Task: estimate the r²SCAN+rVV10 result for Im-3m Li(111) deposited on P-3m1 TiTe2(0001).
Answer: work per unit area to separate the interface into two free surfaces 1.33 J m-2, smallest cross-interface atomic separation 2.52 Å and ΔΦ (Li relative to TiTe2) -2.15 eV

Q: What does r2SCAN give for monoclinic LaY3Sc in No. 15?
A: The electronic DOS at the Fermi energy is 0.88 per eV per atom.